First-principles data

intermetallic CoTaMo4 [Cmmm], with the lattice vectors of TiTaMo4
functional: DFT-r2SCAN
magnetization M: 0.41 Bohr magnetons per atom

intermetallic SrCu9Au4 [I4/mcm]
functional: DFT-r2SCAN
magnetization M: 0.00 Bohr magnetons per atom

Mg2CrO4 (magnesium chromium oxide) [C2/c]
functional: r2SCAN+U
magnetization M: 0.29 Bohr magnetons per atom

AmO9P3 [C2221]
functional: DFT-r2SCAN
magnetization M: 0.00 Bohr magnetons per atom

FeO6SrTe [C2]
functional: DFT-r2SCAN
magnetization M: 0.00 Bohr magnetons per atom

TiNbSb [I4/mmm]
functional: DFT-r2SCAN
magnetization M: 0.00 Bohr magnetons per atom

Sc2AsSe [P63/mmc]
functional: DFT-r2SCAN
magnetization M: 0.00 Bohr magnetons per atom

C12H14N2NiO4 [C2/c]
functional: r2SCAN+rVV10
magnetization M: 0.00 Bohr magnetons per atom

SmBe2ScS5 [Amm2]
functional: r2SCAN+rVV10
remark: 4f moments left out
magnetization M: 0.00 Bohr magnetons per atom

FeCo4Ni [P3m1], (11-20) surface, 3.7 Å film
functional: HSE12
remark: doubtful: the cells may differ in a second way, such as a distortion that only some of them made, so their differences needn't come from the stated change
magnetization M: 2.02 Bohr magnetons per atom

intermetallic ScTiAu2 [P4/mmm]
functional: rev-vdW-DF2+SOC
magnetization M: 0.31 Bohr magnetons per atom

rock-salt EuSe
functional: HSE06+D3
magnetization M: 3.50 Bohr magnetons per atom
measured: saturation moment per atom 3.38 μB

WV3C2N2 [P-6m2]
functional: rMGGAC
remark: doubtful: the run may have ended in a false, metastable or unconverged electronic or spin state
magnetization M: 0.13 Bohr magnetons per atom

B1 CaPo
functional: HSE06+D3
magnetization M: 0.00 Bohr magnetons per atom

As2CFe6 [P-31m], P = 10 GPa
functional: DFT-PBEsol
magnetization M: 0.96 Bohr magnetons per atom

NaPtIrO6 (sodium platinum iridium oxide) [P-31c]
functional: DFT-r2SCAN
magnetization M: 0.00 Bohr magnetons per atom

VS2 (vanadium sulfide) [R3m], with the lattice vectors of TaS2
functional: rev-vdW-DF2
magnetization M: 0.26 Bohr magnetons per atom

Ba4Ir6O19 (barium iridium oxide) [I23]
functional: DFT-r2SCAN
magnetization M: 0.00 Bohr magnetons per atom

Nb3MoO8 (niobium molybdenum oxide) [Cm]
functional: r2SCAN+U
magnetization M: 0.00 Bohr magnetons per atom

GaCrSnO6 (gallium chromium tin oxide) [P42nm]
functional: r2SCAN+U
magnetization M: 0.11 Bohr magnetons per atom

intermetallic V2Cu3Ni3 [Pmmm]
functional: TASK
magnetization M: 0.66 Bohr magnetons per atom

quadruple perovskite YCu3Fe4O12 [Im-3]
functional: r2SCAN+U
magnetization M: 0.00 Bohr magnetons per atom

intermetallic TiCr4Al [F-43m]
functional: DFT-r2SCAN
magnetization M: 0.00 Bohr magnetons per atom

Mg5CoO6 (magnesium cobalt oxide) [C2/m]
functional: r2SCAN+U
magnetization M: 0.00 Bohr magnetons per atom